{"formula": "a-InGeTeSe (atomic ratio In:Ge:Te:Se = 14:29:17:40)", "xc": "r²SCAN+rVV10", "remark": "a learned potential made the glass", "vibrational entropy at 300 K [k_B per atom]": 5.15, "zero-point energy [meV/atom]": 23.8}